First-principles data

| Crystal | Space group | Theory | Remark | Result |
|---|---|---|---|---|
| VNbC2 | R-3m | PET-OMAD-S (machine-learned potential) | - | cell volume (hexagonal axes) 118.8 Å³; number of atoms in the cell 12 |
| Cs₂Zn₃N₂O | P6/mmm | DFT (PBE) | - | volume of the unit cell (8 atoms) 243.3 Å³ |
| NbW4Mo | C2/m | r2SCAN+SOC | - | unit cell volume (12 atoms) 193.8 Å³ |
| Sc₂TeS | R3̄m | hybrid DFT (HSE06) | - | unit cell volume (hexagonal axes) 252.1 Å³; number of formula units Z 3 |
| ordered MgCuAs₀.₅P₀.₅ | Imma | rMS-RPBEl | - | unit cell volume 381.7 Å³; number of atoms in the cell 24 |
| rocksalt CsCl | Fm3̄m | PBE+D3 | - | unit cell volume (8 atoms) 360.7 Å³; volume per atom 45.09 Å³ |
| β-NiAl | - | AM05 | - | cell volume (Z = 1) 23.46 Å³ |
| WMoC | P21/c | PET-MAD-S 1.6 (machine-learned potential) | - | unit cell volume 149.3 Å³; number of formula units Z 4 |
| Ru6Zn4SiGe | C2/m | hybrid DFT (HSE06) | - | volume of the unit cell 317.3 Å³; number of formula units Z 2 |
| SrCaS₂ | R3̄m | DFT (PBEsol) | - | cell volume (hexagonal axes) 292.8 Å³; number of formula units Z 3 |
| Co₆PtNi | C2/m | DFT (PBEsol) | - | unit cell volume 177.4 Å³; number of formula units Z 2 |
| ordered Rb₁.₅Na₀.₅AuAs | Pm | r2SCAN+rVV10 | - | cell volume V (8 atoms) 239.1 Å³ |
| YH | P-3m1 | DFT (PBE) | - | cell volume (Z = 4) 139.6 Å³ |
| ordered Hf₀.₅Zr₀.₅O₂ | Pmma | hybrid DFT (HSE06) | - | volume of the conventional unit cell (12 atoms) 169.6 Å³; volume per atom 14.13 Å³ |
| Sb₂O₃ | P6₃mc | hybrid DFT (HSE06) | - | unit cell volume 273.0 Å³; number of formula units Z 4 |
| Ca2Fe3O3S2 | P4/mmm | DFT (r2SCAN) | - | unit-cell volume (Z = 1) 137.4 Å³; volume per atom 13.74 Å³ |
| La3MoO7 | Cmcm | r2SCAN+U | - | volume of the conventional unit cell (44 atoms) 663.1 Å³ |
| RuZn6 | Fm-3m | vdW-DF-cx | - | volume of the unit cell (Z = 4) 412.8 Å³ |
| Hf₇Si | I4/mmm | DFT (PBEsol) | - | conventional cell volume 323.6 Å³; number of formula units Z 2; volume per atom 20.23 Å³ |
| SiSeS | I2₁2₁2₁ | PET-OMAD-S+D3(BJ) (machine-learned potential) | doubtful: it relaxed to a cell whose proportions differ from the given one's by over 8% | cell volume (Z = 4) 260.8 Å³; volume per atom 21.74 Å³ |
| TiNbAlC | P3̄m1 | PET-MAD-S 1.6 (machine-learned potential) | - | cell volume V (8 atoms) 113.8 Å³ |
| NiZnS4 | P21/c | DFT-LDA | - | unit cell volume (12 atoms) 182.1 Å³ |
| BeP₂O₆ | I4₁/a | r2SCAN+rVV10 | - | conventional cell volume (Z = 16) 2019 Å³; volume per atom 14.02 Å³ |
| chalcopyrite CuGaS₂ | I4̄2d | PET-MAD-S 1.6 (machine-learned potential) | - | volume of the conventional unit cell 298.3 Å³; number of atoms in the cell 16 |
| Zn₂GaO₂N | Cmc2₁ | HSE06+D3 | - | cell volume 275.3 Å³; number of atoms in the cell 24 |
| LaMgSn | P4/nmm | DFT (r2SCAN) | - | conventional cell volume 171.1 Å³; number of formula units Z 2 |
| WVC₂ | Pmm2 | DFT (PBEsol) | - | cell volume (4 atoms) 38.87 Å³ |
| In₂MoO₃ | Pm | DFT (r2SCAN) | - | volume of the conventional unit cell 198.4 Å³; number of atoms in the cell 12 |
| BaAg₂Ga₃ | P6/mmm | DFT (PBEsol) | - | unit cell volume (Z = 1) 124.6 Å³; volume per atom 20.77 Å³ |
| Ti₆Bi₂P | P6̄2m | DFT (r2SCAN) | - | cell volume V (9 atoms) 163.8 Å³; volume per atom 18.19 Å³ |
| Ni₂BC | P1̄ | DFT (PBEsol) | - | conventional cell volume 66.06 Å³; number of atoms in the cell 8; volume per atom 8.258 Å³ |
| SnGeBi₄Se₈ | C2/m | rVV10 | - | unit cell volume 809.5 Å³; number of formula units Z 2 |